## monoclinic FeH3C4PO4 (Cc, no. 9)
r²SCAN+rVV10 results
cell volume: 679.6 Å³
number of formula units Z: 4

## tetragonal europium diselenide (I4/mcm, no. 140)
B3LYP results
cell volume (12 atoms): 343.0 Å³

## tetragonal TiFeNiSi2 (I-4m2, no. 119)
optPBE-vdW results
cell volume V: 131.8 Å³
number of formula units Z: 2
volume per atom: 13.18 Å³

## tetragonal vanadium diarsenide (I4/mmm, no. 139)
GGA-PBEsol results
unit cell volume (Z = 2): 89.04 Å³
volume per atom: 14.84 Å³

## orthorhombic Pd2Ga (Pnma, no. 62)
r²SCAN-L results
unit cell volume: 179.5 Å³
number of formula units Z: 4
volume per atom: 14.96 Å³

## orthorhombic Re4Tc4OsGe (Amm2, no. 38)
r²SCAN results
unit cell volume (20 atoms): 287.2 Å³

## GaAl2As3 (Imm2)
PET-OMat-S (machine-learned potential) results
cell volume: 283.6 Å³
number of formula units Z: 2
volume per atom: 23.63 Å³

## monoclinic Ti2Pt2S7Se (Cm, no. 8)
PET-OMat-S (machine-learned potential) results
unit cell volume (24 atoms): 479.9 Å³
volume per atom: 20.00 Å³

## tetragonal TiCuAl5 (P4/mmm, no. 123)
DFT-LDA results
unit cell volume: 106.0 Å³
number of formula units Z: 1

## trigonal BaMgAu2Zn2 (P-3m1, no. 164)
r²SCAN results
volume of the unit cell (Z = 1): 135.0 Å³

## monoclinic Mg3Au2Al5 (Cm, no. 8)
r²SCAN results
unit-cell volume (Z = 6): 1064 Å³

## monoclinic Y6Si2Se3S (C2/m, no. 12)
r²SCAN results
cell volume V: 577.9 Å³
number of atoms in the cell: 24

## monoclinic Ti4GaGe3Sb3Te (Pm, no. 6)
r²SCAN results
unit cell volume (Z = 1): 229.8 Å³

## tetragonal LaTiSi (P4/nmm, no. 129)
GGA-PBEsol results
conventional cell volume: 130.3 Å³
number of atoms in the cell: 6

## monoclinic AlGa2P3O12 (C2, no. 5)
PET-OMat-S (machine-learned potential) results
unit cell volume (36 atoms): 491.2 Å³
volume per atom: 13.64 Å³

## L12 AuCu3 (Pm-3m)
GGA-PBE results
cell volume V (4 atoms): 54.71 Å³

## orthorhombic TaRu6Ga5 (Cmmm, no. 65)
GGA-PBEsol results
unit cell volume: 329.7 Å³
number of atoms in the cell: 24
volume per atom: 13.74 Å³

## orthorhombic LiNiCoF6 (Cmmm, no. 65)
r²SCAN+U results
unit-cell volume: 383.0 Å³
number of atoms in the cell: 36
volume per atom: 10.64 Å³

## orthorhombic Al3Mo5 (Imm2, no. 44)
GGA-PBEsol results
cell volume V (Z = 2): 240.5 Å³

## monoclinic Fe2Pt8In (C2/m, no. 12)
r²SCAN results
unit-cell volume (22 atoms): 335.5 Å³

## Mg3AgGa12 (P4/mmm)
r²SCAN results
conventional cell volume (Z = 1): 284.5 Å³

## orthorhombic Zr2SnGeO8 (Cmmm, no. 65)
PET-OMAD-S (machine-learned potential) results
conventional cell volume: 282.3 Å³
number of formula units Z: 2

## hexagonal Sb2Se2S (P6_3mc, no. 186)
r²SCAN+rVV10 results
unit cell volume: 263.0 Å³
number of atoms in the cell: 10

## ScTi2NbB4 (Pmm2)
r²SCAN results
unit cell volume: 91.76 Å³
number of formula units Z: 1